IrRh4Ta5 (space group P4/mmm) by r2SCAN meta-GGA => C11 417 GPa, C12 165 GPa, C13 195 GPa, C33 436 GPa, C44 119 GPa, C66 38.4 GPa
CrMoAs4 (space group Cm) by r2SCAN meta-GGA => C11 260 GPa, C12 45.4 GPa, C13 47.6 GPa, C22 195 GPa, C23 66.0 GPa, C33 216 GPa
Sn3AgSe4 (space group Cmmm) by r2SCAN+rVV10 => C11 87.3 GPa, C12 36.6 GPa, C13 60.4 GPa, C22 119 GPa, C23 34.2 GPa, C33 93.4 GPa
MnDy2BaO5 (space group Pnma) by r2SCAN+U => C11 244 GPa, C12 75.4 GPa, C13 97.3 GPa, C22 292 GPa, C23 71.9 GPa, C33 198 GPa
Sr2V2O7 (strontium pyrovanadate) (space group P-1) by r2SCAN meta-GGA => C44 21.7 GPa, C55 42.0 GPa, C66 35.0 GPa, C14 2.5 GPa, C15 -17.2 GPa, C16 -13.1 GPa
beta-Y2NCl3 (space group C2/m) by r2SCAN meta-GGA => C46 4.0 GPa
Pd6Ba2SiSb (space group R-3m) by r2SCAN meta-GGA => C11 127 GPa, C12 74.5 GPa, C13 61.3 GPa, C33 117 GPa, C44 14.6 GPa, C14 -17.0 GPa
AlCa3P3 (space group P2_1/c) by r2SCAN meta-GGA => C44 31.8 GPa, C55 32.5 GPa, C66 32.0 GPa, C15 -15.5 GPa, C25 2.2 GPa, C35 -2.0 GPa
RuScB4 (space group Cmmm) by r2SCAN meta-GGA => C11 563 GPa, C12 88.7 GPa, C13 115 GPa, C22 531 GPa, C23 124 GPa, C33 451 GPa
Bi2GeTe4 (space group R-3m) by r2SCAN+rVV10 => C11 78.4 GPa, C12 17.4 GPa, C13 19.3 GPa, C33 37.7 GPa, C44 23.6 GPa, C14 11.5 GPa
Cd3SeS2 (space group Fdd2) by r2SCAN+rVV10 => C11 86.0 GPa, C12 39.1 GPa, C13 54.3 GPa, C22 86.2 GPa, C23 54.4 GPa, C33 70.8 GPa
La6Sb2TeSe3 (space group C2/m) by r2SCAN+rVV10 => C11 155 GPa, C12 20.2 GPa, C13 24.7 GPa, C22 112 GPa, C23 67.0 GPa, C33 106 GPa
Ag2Sc (space group I4/mmm) by r2SCAN meta-GGA => C11 121 GPa, C12 96.2 GPa, C13 71.3 GPa, C33 172 GPa, C44 49.6 GPa, C66 82.7 GPa
CrBa3N3 (space group P6_3/m) by r2SCAN meta-GGA => C11 50.4 GPa, C12 7.9 GPa, C13 35.6 GPa, C33 101 GPa, C44 23.5 GPa
Co2P2O7 (cobalt pyrophosphate) (space group P-1) by r2SCAN+U => C24 -2.9 GPa, C25 14.3 GPa, C26 23.9 GPa, C34 21.6 GPa, C35 19.0 GPa, C36 10.1 GPa
CuPt5Pd4 (space group P4/mmm) by r2SCAN meta-GGA => C11 342 GPa, C12 149 GPa, C13 191 GPa, C33 266 GPa, C44 80.1 GPa, C66 38.1 GPa
C16H15 (space group P-1) by r2SCAN+rVV10 => C44 5.3 GPa, C55 5.7 GPa, C66 6.1 GPa, C14 -1.1 GPa, C15 -1.3 GPa, C16 -0.6 GPa
Ca3Cu3P4O16 (space group P2_1/c) by r2SCAN meta-GGA => C46 -4.0 GPa
La4IrSn2 (space group C2/m) by r2SCAN meta-GGA => C44 30.2 GPa, C55 21.9 GPa, C66 22.3 GPa, C15 2.2 GPa, C25 -5.4 GPa, C35 -1.6 GPa
Sn3PtIr2Y3 (space group P-62m) by r2SCAN meta-GGA => C11 196 GPa, C12 67.5 GPa, C13 118 GPa, C33 126 GPa, C44 64.0 GPa
Pt3Pd3V (space group P6_3/m) by r2SCAN meta-GGA => C11 339 GPa, C12 180 GPa, C13 172 GPa, C33 369 GPa, C44 53.9 GPa
C24H21F2NO3 (space group P1) by r2SCAN+rVV10 => C24 2.1 GPa, C25 -1.1 GPa, C26 -4.1 GPa, C34 1.6 GPa, C35 9.1 GPa, C36 0.1 GPa
MoTi3B4 (space group Pm) by r2SCAN meta-GGA => C44 249 GPa, C55 197 GPa, C66 208 GPa, C15 5.6 GPa, C25 -2.4 GPa, C35 10.8 GPa
TaCuCa2O6 (space group P2_1/m) by r2SCAN meta-GGA => C11 205 GPa, C12 82.6 GPa, C13 103 GPa, C22 290 GPa, C23 83.1 GPa, C33 223 GPa